{"formula": "Sn2Al3NiY3", "sg": "P-62m", "xc": "DFT (r2SCAN)", "elastic constant (C11) [GPa]": 120, "elastic constant (C12) [GPa]": 53.5, "elastic constant (C13) [GPa]": 53.8, "elastic constant (C33) [GPa]": 159, "elastic constant (C44) [GPa]": 76.3}
{"formula": "NaCuF3", "sg": "P21/c", "xc": "DFT (r2SCAN)", "remark": "elastically unstable", "elastic constant (C44) [GPa]": 30.7, "elastic constant (C55) [GPa]": 24.7, "elastic constant (C66) [GPa]": -20.6, "elastic constant (C15) [GPa]": -9.8, "elastic constant (C25) [GPa]": -1.3, "elastic constant (C35) [GPa]": -2.1}